Computed values

crystal & space group & method & result \\
\hline
Ba2Sr2P2O & I4/mmm & r2SCAN+rVV10 shifted to the HSE06 gap & calculated onset above band gap 0.02 eV; onset of direct absorption at 10 per μm 2.84 eV; direct absorption at 589 nm 5.1 per μm; efficiency of an ideal solar cell 0.5 μm thick by direct absorption 31.6 % \\
TlAgFeCl5 & C2/c & r2SCAN+U+rVV10 shifted to the HSE06 gap & calculated onset above band gap 0.01 eV; direct absorption at 589 nm 7.2 per μm; efficiency of an ideal solar cell 0.5 μm thick by direct absorption 22.5 % \\
CuFe(PO4)2 & P21/m & r2SCAN+U shifted to the HSE06 gap & calculated onset above band gap 0.00 eV; onset of direct absorption at 10 per μm 1.67 eV; direct absorption at 589 nm 9.3 per μm; efficiency of an ideal solar cell 0.5 μm thick by direct absorption 32.9 % \\
RbAuTe & Pmma & r2SCAN+rVV10 shifted to the HSE06 gap & calculated onset above band gap 0.45 eV; onset of direct absorption at 10 per μm 2.13 eV; efficiency of an ideal solar cell 0.5 μm thick by direct absorption 17.4 % \\
BaSnS2 & Pm & r2SCAN+rVV10 shifted to the HSE06 gap & calculated onset above band gap 0.04 eV; onset of direct absorption at 10 per μm 2.21 eV; direct absorption at 589 nm 8.0 per μm; efficiency of an ideal solar cell 0.5 μm thick by direct absorption 31.3 % \\
Rb2RuBr4Cl2 & C2/m & r2SCAN+rVV10 shifted to the HSE06 gap & calculated onset above band gap 0.55 eV; onset of direct absorption at 10 per μm 2.76 eV; direct absorption at 589 nm 0.27 per μm; efficiency of an ideal solar cell 0.5 μm thick by direct absorption 17.8 % \\
Rb4ZnBi2 & R-3m & r2SCAN shifted to the HSE06 gap + spin-orbit coupling & calculated onset above band gap 0.68 eV; onset of direct absorption at 10 per μm 1.72 eV; direct absorption at 589 nm 18 per μm; efficiency of an ideal solar cell 0.5 μm thick by direct absorption 11.6 % \\
GdTi2O5 & Pbam & r2SCAN+U shifted to the HSE06 gap & calculated onset above band gap 0.27 eV; onset of direct absorption at 10 per μm 2.17 eV; direct absorption at 589 nm 9.6 per μm; efficiency of an ideal solar cell 0.5 μm thick by direct absorption 22.0 % \\
RaCe2MnS5 & I4/mcm & r2SCAN shifted to the HSE06 gap & calculated onset above band gap 0.18 eV; onset of direct absorption at 10 per μm 3.98 eV; direct absorption at 589 nm 0.00 per μm; efficiency of an ideal solar cell 0.5 μm thick by direct absorption 13.0 % \\
InSeS & P21/c & r2SCAN+rVV10 shifted to the HSE06 gap & calculated onset above band gap 0.37 eV; onset of direct absorption at 10 per μm 2.80 eV; direct absorption at 589 nm 0.00 per μm; efficiency of an ideal solar cell 0.5 μm thick by direct absorption 10.8 % \\
Mg3PtH6 & Cmc21 & r2SCAN shifted to the HSE06 gap & calculated onset above band gap 0.41 eV; onset of direct absorption at 10 per μm 2.32 eV; direct absorption at 589 nm 0.00 per μm; efficiency of an ideal solar cell 0.5 μm thick by direct absorption 13.8 % \\
TlCo3O6 & C2/m & r2SCAN+U shifted to the HSE06 gap & calculated onset above band gap 0.15 eV; onset of direct absorption at 10 per μm 2.89 eV; direct absorption at 589 nm 0.00 per μm; efficiency of an ideal solar cell 0.5 μm thick by direct absorption 9.3 % \\
Ca2PbI6 & R-3m & r2SCAN shifted to the HSE06 gap + spin-orbit coupling & calculated onset above band gap 0.04 eV; onset of direct absorption at 10 per μm 3.28 eV; direct absorption at 589 nm 0.00 per μm; efficiency of an ideal solar cell 0.5 μm thick by direct absorption 13.9 % \\
ordered K0.5Na2.5P & Immm & r2SCAN+rVV10 shifted to the HSE06 gap & calculated onset above band gap 0.11 eV; onset of direct absorption at 10 per μm 1.70 eV; direct absorption at 589 nm 18 per μm; efficiency of an ideal solar cell 0.5 μm thick by direct absorption 13.6 % \\
KAgSe & P63/mmc & r2SCAN+rVV10 shifted to the HSE06 gap & calculated onset above band gap 0.01 eV; onset of direct absorption at 10 per μm 2.21 eV; direct absorption at 589 nm 8.7 per μm; efficiency of an ideal solar cell 0.5 μm thick by direct absorption 32.7 % \\
UZr2S6 & P-31m & r2SCAN+rVV10 shifted to the HSE06 gap & calculated onset above band gap 0.28 eV; onset of direct absorption at 10 per μm 2.18 eV; direct absorption at 589 nm 2.7 per μm; efficiency of an ideal solar cell 0.5 μm thick by direct absorption 21.3 % \\
BaCu2Te2 & Fddd & r2SCAN+rVV10 shifted to the HSE06 gap & calculated onset above band gap 0.38 eV; onset of direct absorption at 10 per μm 2.14 eV; direct absorption at 589 nm 9.2 per μm; efficiency of an ideal solar cell 0.5 μm thick by direct absorption 21.0 % \\
NaInTe & Cmcm & r2SCAN+rVV10 shifted to the HSE06 gap & calculated onset above band gap 0.10 eV; efficiency of an ideal solar cell 0.5 μm thick by direct absorption 7.7 % \\
Zn2MnTe3 & Cc & r2SCAN+rVV10 shifted to the HSE06 gap & calculated onset above band gap 0.10 eV; onset of direct absorption at 10 per μm 3.02 eV; direct absorption at 589 nm 0.00 per μm; efficiency of an ideal solar cell 0.5 μm thick by direct absorption 7.2 % \\
Ga2AtBr & C2/m & r2SCAN shifted to the HSE06 gap + spin-orbit coupling & calculated onset above band gap 0.28 eV; onset of direct absorption at 10 per μm 1.40 eV; direct absorption at 589 nm 14 per μm; efficiency of an ideal solar cell 0.5 μm thick by direct absorption 19.2 % \\
BiInSe & Pnma & r2SCAN shifted to the HSE06 gap + spin-orbit coupling & calculated onset above band gap 0.15 eV; onset of direct absorption at 10 per μm 1.08 eV; direct absorption at 589 nm 28 per μm; efficiency of an ideal solar cell 0.5 μm thick by direct absorption 16.1 % \\
C13H12BF2N3 & P-1 & r2SCAN+rVV10 shifted to the HSE06 gap & calculated onset above band gap 0.12 eV; onset of direct absorption at 10 per μm 2.75 eV; direct absorption at 589 nm 0.00 per μm; efficiency of an ideal solar cell 0.5 μm thick by direct absorption 7.4 % \\
C20H28NiS6 & P-1 & r2SCAN+rVV10 shifted to the HSE06 gap & calculated onset above band gap 0.00 eV; onset of direct absorption at 10 per μm 0.86 eV; direct absorption at 589 nm 0.68 per μm; efficiency of an ideal solar cell 0.5 μm thick by direct absorption 23.3 % \\
Na4U3HfN8 & R-3m & r2SCAN shifted to the HSE06 gap & calculated onset above band gap 0.02 eV; onset of direct absorption at 10 per μm 2.54 eV; direct absorption at 589 nm 0.00 per μm; efficiency of an ideal solar cell 0.5 μm thick by direct absorption 9.3 % \\